Calculated properties

α-trisilicon tetranitride (P31c), aluminum-on-silicon substitution (Al_Si), Wyck. 6c, x/a = 0.09, y/b = 0.83, z/c = 0.29
functional: DD-RSH-CAM
remark: further charges may be stable
zero phonon line (electron capture at charge 0): 5.83 eV
relaxation energy (electron capture at charge 0): 1.01 eV
mean phonon energy (electron capture at charge 0): 89 meV
lower bound on the Huang Rhys factor (electron capture at charge 0): 11.4
classical barrier to nonradiative capture (electron capture at charge 0): 5.78 eV
emission peak if radiative (electron capture at charge 0): 4.83 eV

BNi₄Sr (Pnma)
functional: r2SCAN
net magnetic moment: 0.00 μB/atom

HfNa₂O₁₁Si₄ (C2/c)
functional: r²SCAN shifted to the HSE06 gap
refractive index at long wavelengths: 1.59
electronic permittivity: 2.53
refractive index at 589 nm: 1.60
birefringence at long wavelengths: 0.015
birefringence at 589 nm: 0.016
Abbe number: 66

Os(0001)/BeAl₂O₄(100)
functional: r²SCAN+rVV10
remark: this method failed a lab check: a work of adhesion's change between two substrates
work of separation: 1.66 J/m²
work of adhesion (at most twice the metal's surface energy): 1.66 J/m²
contact angle: 123 degrees

AgGa₂Ir₂MnTi₂ (P4̄m2)
functional: r2SCAN
mean Bader basin volume (Ti): 9.6 Å³
mean Bader basin volume (Mn): 12.5 Å³
mean Bader basin volume (Ir): 22.2 Å³
mean Bader basin volume (Ag): 16.0 Å³
mean Bader basin volume (Ga): 12.9 Å³

C₂MgO₆V (R3̄)
functional: HSE06
sizes of the largest moments within atomic spheres (V): 2.32 μB

BaBi₄Cl₂O₆ (I4/mmm)
functional: r²SCAN+rVV10
absorption of a small sphere in water (400 to 700 nm): 3.7 μm²/μm³
absorption of a small sphere in water (700 to 1350 nm): 1.6 μm²/μm³

Mn₂Pd₉Ta (P4/mmm)
functional: r2SCAN
mean Bader charge (Ta): 1.66 e
mean Bader charge (Mn): 0.95 e
mean Bader charge (Pd): -0.39 e

amorphous tantalum lanthanum aluminum oxide (La/(Ta+La+Al) = 0.14, Al/(Ta+La+Al) = 0.07)
functional: r²SCAN+rVV10
remark: a learned potential made the glass; this method failed its lab check; its conductivities tend to be low
Allen-Feldman thermal conductivity at 300 K: 0.628 W/(m K)
thermal diffusivity at 300 K: 0.292 mm²/s

HgZn2Se3 (Cc)
functional: r²SCAN with spin–orbit coupling
remark: The undoped crystal's own electrons and holes change the coefficient by 10 μV/K or more up to 10¹⁸ per cm³ at 900 K, and the second set's often at heavier doping and lower temperature too. Those values hang on the gap, and on giving electrons and holes the same relaxation time. r2SCAN usually makes a gap too narrow. HSE06 gives these bands a gap of 1.32 eV
undoped Seebeck coefficient (best conducting, 600 K): -507 μV/K
undoped Seebeck coefficient (best conducting, 900 K): -332 μV/K
undoped Seebeck coefficient (second, 600 K): -544 μV/K
undoped Seebeck coefficient (second, 900 K): -358 μV/K
undoped Seebeck coefficient (third, 600 K): -499 μV/K
undoped Seebeck coefficient (third, 900 K): -324 μV/K

CaCoSi(1 0 0) slab (P4/nmm), thickness t = 9.7 Å
functional: LDA
remark: doubtful: it includes the strain energy of another functional's geometry
surface energy: 1.49 J/m2

Al₂AsSb (P4̄m2), antimony-on-aluminum antisite defect (Sb_Al)
functional: HSE06
zero phonon line (electron capture at charge +2): 0.77 eV
relaxation energy (electron capture at charge +2): 0.24 eV
mean phonon energy (electron capture at charge +2): 25 meV
lower bound on the Huang Rhys factor (electron capture at charge +2): 9.7
classical barrier to nonradiative capture (electron capture at charge +2): 0.30 eV
emission peak if radiative (electron capture at charge +2): 0.53 eV

O₄SbY (C2/c)
functional: r2SCAN
calculated least direct gap: 3.17 eV
calculated band gap with spin-orbit coupling: 3.06 eV

Cl₆InThTl (P3̄1c)
functional: r²SCAN+rVV10 shifted to the HSE06 gap
refractive index at 589 nm (across c): 1.91
refractive index at 589 nm (along c): 1.83

Si₇Sn₉ (P3m1), +0.75% equibiaxial strain in (0001)
functional: r2SCAN
volume: 28.4 Å³/atom

Ba₂F₄O₃W (Cc), free holes
functional: r²SCAN with spin–orbit coupling
remark: The holes are so heavy that they may hop rather than move in bands, which the calculation assumes
Seebeck coefficient at 600 K (doping 1e+18 per cm³): 823 μV/K
Seebeck coefficient at 600 K (doping 1e+19 per cm³): 625 μV/K
Seebeck coefficient at 600 K (doping 1e+20 per cm³): 426 μV/K
Seebeck coefficient at 600 K (doping 1e+21 per cm³): 226 μV/K

Mo₆Nb₃TaW₂ (Immm), under 9 GPa
functional: PBEsol
density of states within about 0.4 eV of the Fermi level: 0.492 states/eV per atom

In₅Se (C2/m)
functional: r2SCAN
permittivity at 633 nm (ε1): -14
permittivity at 633 nm (ε2): 24

C₈H₁₀N₄O₅ (P1̄)
functional: r²SCAN+rVV10
energy above hull: 308 meV/atom
cohesive energy: 4.71 eV/atom
density: 1.66 g/cm³

Li₈Sb₂Se (Immm)
functional: r2SCAN
r2SCAN gap without the coupling: 1.14 eV

CHfNTa (Pmma)
functional: PET-MAD-S 1.6 (machine-learned potential)
formation energy: -1.16 eV/atom

Au (Fm-3m)
functional: r²SCAN+D3
bulk modulus: 166 GPa
measured: bulk modulus = 165 GPa

F₄Fr₂O₂Ru (C2/m)
functional: r2SCAN
hole mass (along a): 20 m_e
hole mass (along b): 25 m_e

Na₅NbO₅ (C2/c)
functional: HSE06
electronic permittivity: 2.72
refractive index: 1.65
birefringence: 0.083
reflectance below the gap: 0.060
electronic polarisability: 13.3 Å³ per formula unit